- CaFeO2 [P4/mmm]: GGA-PBE magnetic moment 3.02 μB per formula unit
- RbFeF4 [C2/c]: r2SCAN+U magnetic moment 0.00 μB per formula unit
- Lu2HfO5 [Cmcm]: r2SCAN meta-GGA magnetic moment 0.00 μB per formula unit
- Ca2Fe3RuSi4 [P1]: r2SCAN meta-GGA magnetic moment 0.00 μB per formula unit
- CrAlS3 [Cmc2_1]: DFT-LDA magnetic moment 3.0 μB per formula unit
- KNb(BO3)2 [R-3]: r2SCAN+rVV10 magnetic moment 0.00 μB per formula unit
- BaFe2OS2 [Pmmn]: GGA-PBEsol (remark: other calculations of this phase find no net moment) magnetic moment 7.90 μB per formula unit
- CoRhPt4 [Cmmm]: AM05 (remark: another spin order may be lower) magnetic moment 3.39 μB per formula unit
- Sr2V4O9F2 [C2/m]: r2SCAN meta-GGA magnetic moment 0.00 μB per formula unit
- LaMnCoGe2 [I-4m2]: GGA-PBEsol (remark: not the ground state) magnetic moment 2.23 μB per formula unit
- Sc6PtAl3 [P2_1/m]: r2SCAN meta-GGA magnetic moment 1.43 μB per formula unit
- Li2MnGaF7 [Imma]: PBE+U magnetic moment 0.00 μB per formula unit
- PrTlTe2 [R-3m]: HLE17 (remark: other calculations of this phase find no net moment) magnetic moment 2.28 μB per formula unit
- Al2TcCl6 [Fm-3m]: r2SCAN meta-GGA magnetic moment 0.00 μB per formula unit
- CsGe2Br5 [Cm]: HSE06+D3 magnetic moment 0.00 μB per formula unit
- MnCd3Se4 [P-42m]: r2SCAN meta-GGA magnetic moment 0.00 μB per formula unit